HSE06+D3 gives trigonal YLuH2ClI3 (space group P3m1) (2/2 superlattice) a CBM effective mass of 1.14 m_e.

mBJ gives rhombohedral ScHI2 (space group R3m) (under +1.5% shear between [1-100] and [0001]) (remark: doubtful) a CBM effective mass of 1.40 m_e.